Computed values

## YAgTe2 [Pmm2]
MS0 results
electron effective mass: 0.76 m_0